Simulation summary

NaTaO3(001) (orthorhombic perovskite type)/Ir(001) interface by r2SCAN+rVV10 (remark: this method failed a lab check: a work of adhesion's change between two substrates) → W_sep 1.61 J/m2, metal–substrate work of adhesion Wa (not exceeding 2σ_metal) 1.61 J/m2, contact angle (CA) 123 °
tetragonal CuGaS2(110)/orthorhombic Sr2SnS4(100) by r2SCAN+rVV10 → W_sep 0.681 J/m2, shortest nearest-neighbour distance across the interface 2.28 Å, interface dipole Δ 1.88 eV